Simulation summary

Crystal & Space group & System & Method & Remark & Result \\
\hline
hcp Mg & P63/mmc & neutral Mg vacancy, Mg-rich & DFT (r2SCAN) & - & unrelaxed defect formation energy 0.97 eV \\
HgIn2Te4 & I-42m & - & PBE+D3 & of the electrons alone, at long wavelengths & optical refractive index 3.53; birefringence Δn 0.0981 \\
HfTi$_{2}$AuC & P4/mmm, #123 & - & DFT (r2SCAN) & - & bulk elastic modulus 180 GPa \\
CdZnTeSe & I212121 & - & r2SCAN+rVV10 & - & Pugh's ratio B/G 2.73; compressional wave velocity 3.73 km/s; transverse sound velocity 1.85 km/s; v$_{m}$ 2.07 km/s; T$_{D}$ 203 K; minimum lattice thermal conductivity 0.45 W m-1 K-1 \\
Ca3Pt4Si4 & Immm & - & DFT (r2SCAN) & - & V/N 19.2 Å^3/atom \\
Fe$_{6}$O$_{7}$F$_{5}$ & C2, #5 & - & r2SCAN+U & - & Pugh's ratio B/G 2.06; compressional wave velocity 6.86 km/s; transverse sound velocity 3.72 km/s; v$_{m}$ 4.15 km/s; T$_{D}$ 557 K; minimum lattice thermal conductivity 1.6 W m-1 K-1 \\
NaTlO$_{2}$ & R-3m, #166 & - & DFT (r2SCAN) & - & elastic modulus c$_{11}$ 179 GPa; elastic modulus c$_{12}$ 79.6 GPa; elastic modulus c$_{13}$ 46.1 GPa; elastic modulus c$_{33}$ 121 GPa; elastic modulus c$_{44}$ 36.9 GPa; elastic modulus c$_{14}$ -8.7 GPa \\
Sn$_{2}$GePb$_{5}$ & Pm, #6 & biaxial ε$_{∥}$ = +3%, (001) plane & HSE03 & - & computed E$_{g}$ 0.00 eV \\
C8H12O5 & P-1 & - & r2SCAN+rVV10 & - & ΔE$_{f}$ -0.35 eV atom⁻¹ \\
CoGaGe & R-3m & - & DFT (r2SCAN) & - & net magnetization 0.00 μB/atom \\
CaZn$_{2}$P$_{2}$ & P-3m1, #164 & - & r2SCAN for the defects, against the other code's G0W0 band edges & - & p-type Fermi-level pinning energy relative to the G₀W₀ valence band maximum -0.45 eV; n-type dopability limit E$_{C}$ − E$_{F}$ (E$_{C}$ from one-shot GW) 0.04 eV \\
Ti4InN2S & P-6m2 & - & SevenNet-l3i5 (machine-learned potential) & - & softest optical mode frequency at q = 0 (negative if unstable) 62.40 cm-1 \\
Fe$_{2}$Pd$_{8}$Zn & C2/m, #12 & - & DFT (r2SCAN) & - & volume magnetization μ$_{0M}$ 0.63 T; spin polarization at the Fermi level -56 % \\
V$_{7}$S$_{8}$ & P-1, #2 & at a temperature of 600 K & DFT (r2SCAN) & - & 50% thermal conductivity accumulation frequency 77 cm-1; 90% thermal conductivity accumulation frequency 145 cm-1 \\
C2/m SrBi2O4(100) on Fd-3m ZnGa2O4(110) & - & - & r2SCAN+rVV10 & - & interfacial work of separation 0.84 J/m^2; minimum atom–atom distance between film and substrate 1.91 angstrom; dipole-induced potential shift at the interface -1.25 eV \\
ZrTa$_{5}$C$_{6}$(0 1 0) & Cmmm, #65 & 13.4 Å thick & DFT (r2SCAN) & - & workfunction 3.62 eV \\